Computed values

Task: estimate the DFT-PBE result for CrPdP in Pnma, orthorhombic.
Answer: cell volume V 169.0 Å³ and number of atoms in the cell 12

Q: What does r2SCAN+SOC give for W3MoRu2 in Cmmm?
A: The cell volume is 182.1 Å³, the number of formula units Z is 2 and the volume per atom is 15.18 Å³.

Q: What does DFT-PBE give for Ti₃Zn₂B₅ in R-3m, rhombohedral?
A: The volume of the unit cell (hexagonal axes) is 633.6 Å³ and the number of atoms in the cell is 60.

Task: estimate the DFT (LDA) result for Cd₃In₂SnO₈ in Cm, monoclinic.
Answer: unit cell volume 387.6 Å³ and number of formula units Z 2

Task: estimate the DFT (r2SCAN) result for Ba₄Cd₂BiAs₃ in Cm, monoclinic.
Answer: unit-cell volume (20 atoms) 693.7 Å³

Task: estimate the DFT (r2SCAN) result for VRhGa₂ in P-3m1, trigonal.
Answer: cell volume (Z = 1) 58.88 Å³

Q: What does rVV10 give for ScIBr in P2₁/m, monoclinic?
A: The cell volume is 181.4 Å³, the number of atoms in the cell is 6 and the volume per atom is 30.24 Å³.

Task: estimate the DFT (r2SCAN) result for GaSnO₂ in R-3m, rhombohedral.
Answer: volume of the conventional unit cell (hexagonal axes) 159.1 Å³, number of atoms in the cell 12 and volume per atom 13.26 Å³